Ba$_2$ZnOsO$_6$ in Fm$\bar{3}$m by r²SCAN → cell volume 532.5 Å³, number of atoms in the cell 40